Ni3Ga [I4/mmm, tetragonal]; r2SCAN; unit-cell volume (Z = 2): 88.45 Å³